HfSSe/ZrSSe heterobilayer
functional: HSE06 with r2SCAN's spin-orbit shift
calculated E_g(ZrSSe): 1.376 eV
calculated E_g(HfSSe): 1.411 eV

KZn3(CO3)4 (R32)
functional: DFT (r2SCAN)
average Bader volume per K atom: 16.1 Å^3
average Bader volume per Zn atom: 8.8 Å^3
average Bader volume per C atom: 3.0 Å^3
average Bader volume per O atom: 13.3 Å^3

Li2RhIn (F-43m, no. 216)
functional: DFT (r2SCAN)
reflectance at 450 nm: 55 %
reflectance at 550 nm: 64 %
reflectance at 633 nm: 68 %
reflectance at 650 nm: 69 %

Sr2Co(BO3)2 (C2/m), (001) surface, ending in Sr over 2 O
functional: r2SCAN+U
vertical relaxation of surface strontium (negative towards the centre of the slab): -0.14 angstrom

Ag3P11 (Cm), (010) surface
functional: DFT (r2SCAN)
γ_surf: 0.50 J m-2

HfZr2GeO8 (Cmm2, no. 35)
functional: LC-ωPBE
calculated minimum vertical band gap: 9.679 eV

NpNi2Si2 (I4/mmm)
functional: hybrid DFT (HSE06)
calculated band-gap energy: 0.00 eV

hafnium monoxide (I4_1md, no. 109)
functional: DFT (r2SCAN)
average DOS within approximately ±0.2 eV of the Fermi level: 0.147 states/eV per atom
⟨v_F⟩: 1.842 10⁵ m/s

ScSiSe3 (R-3, no. 148)
functional: r2SCAN + SOC
remark: The undoped crystal's own electrons and holes change the coefficient by 10 μV/K or more up to 10¹⁸ per cm³ at 900 K, and the second set's often at heavier doping and lower temperature too. Those values hang on the gap, and on giving electrons and holes the same relaxation time. r2SCAN usually makes a gap too narrow. HSE06 gives these bands a gap of 2.02 eV
σ_a/τ (undoped, 900 K): 0.0038 ×10¹⁸ per Ω m s
c-axis electrical conductivity per relaxation time σ/τ of the undoped material at 900 K: 0.00071 ×10¹⁸ per Ω m s

wurtzite InP (P63mc), interstitial In
functional: hybrid DFT (HSE06)
(2+/1+) defect level above the top of the valence band: 0.28 eV
(2+/1+) defect level below the bottom of the conduction band: 1.19 eV
(1+/0) defect level above the top of the valence band: 1.48 eV
(1+/0) defect level below the bottom of the conduction band: 0.00 eV

strontium yttrium oxide (Cmcm, no. 63), V_{O} defect, 4c position, (x, y, z) = (0, 0.45, 0.25)
functional: r2SCAN with HSE06 band edges
remark: further charges may be stable
zero-phonon line energy E_ZPL for capture of a hole by the defect with charge +1: 2.93 eV
lattice relaxation energy for hole capture by the +1 charge state: 0.80 eV
average vibrational quantum for hole capture by a center of charge +1: 47 meV
HR factor S, lower limit (h⁺ capture, charge state +1): 17.0
classical barrier height E_b for nonradiative h⁺ capture at q = +1: 1.43 eV
free-to-bound emission peak (radiative hole capture, initial q = +1): 2.14 eV

Ca4Al6O13 (I-43m)
functional: hybrid DFT (HSE06)
calculated band-gap energy: 5.60 eV